First-principles data

TiIr6Ga5 in Immm
functional: DFT-r2SCAN
unit cell volume (24 atoms): 336.7 Å³

Co2Sc2O3Se2 in Immm
functional: DFT-r2SCAN
unit cell volume (Z = 2): 280.3 Å³

Ga5PAs4 in R3m
functional: PET-OMat-S (machine-learned potential)
conventional cell volume (hexagonal axes): 696.3 Å³
number of formula units Z: 3

KSnAs in P63mc
functional: DFT-PBEsol
cell volume V: 185.8 Å³
number of atoms in the cell: 6

B2 AuMn in Pm-3m
functional: rVV10
remark: not the ground state
volume of the conventional unit cell (Z = 1): 33.69 Å³

BaWN3 in P2
functional: DFT-r2SCAN
volume of the unit cell: 185.7 Å³
number of formula units Z: 2
volume per atom: 18.57 Å³

LaYbAl4 in F-43m
functional: DFT-r2SCAN
unit cell volume: 509.3 Å³
number of formula units Z: 4
volume per atom: 21.22 Å³

Pd2Ag3Au4 in Cm
functional: r2SCAN+rVV10
unit cell volume (18 atoms): 297.0 Å³
volume per atom: 16.50 Å³